Simulation summary

At the PET-OMAD-S (machine-learned potential) level, Si$_{6}$CSn$_{4}$Ge (P1) shows a cell volume (12 atoms) of 265.7 Å³.

According to MACE-MPA-0 (machine-learned potential), CdHg3S3Te (Pmm2) has a cell volume (8 atoms) of 189.6 Å³.

At the r²SCAN level, SrFe2O(BO3)2 (R-3) shows a cell volume (hexagonal axes, Z = 3) of 543.2 Å³ and a volume per atom of 15.09 Å³.

According to WC, K$_{2}$SeCl$_{4}$ (I4/mmm) has a cell volume of 410.3 Å³ and a number of formula units Z of 2.

At the r²SCAN level, Mg$_{3}$Y$_{3}$Rh$_{2}$Zn (P-62m) shows a cell volume (Z = 1) of 190.1 Å³ and a volume per atom of 21.13 Å³.

According to r²SCAN, BaNiSn3 (I4mm) has a cell volume (Z = 2) of 256.2 Å³.

At the r²SCAN level, KVO$_{2}$(OH)$_{2}$ (P2$_{1}$) shows a cell volume of 217.0 Å³, a number of atoms in the cell of 16 and a volume per atom of 13.56 Å³.

At the MS-PBEl level, HfCdGa$_{2}$ (P4/mmm) shows a cell volume (Z = 1) of 71.67 Å³.